Compound; Symmetry; Functional; Magnetic moment per formula unit [μB]
Ru63Rh; Fmm2; r2SCAN meta-GGA; 0.00